Simulation summary

Q: What does HSE06 give for FeCrO3 in R32?
A: The HSE06 BTE mean free path Λ50 at 50% thermal conductivity accumulation at 300 K is 99.6 nm and the 4ph share of the total scattering rate of heat-carrying phonons at 300 K (HSE06 phonon BTE) is 4.1 %.

Task: estimate the HSE06 result for Y4CuS3 in Cmmm, No. 65.
Answer: HSE06 BTE mean free path Λ50 at 50% thermal conductivity accumulation at 300 K 66.3 nm and 4ph share of the total scattering rate of heat-carrying phonons at 300 K (HSE06 phonon BTE) 6.7 %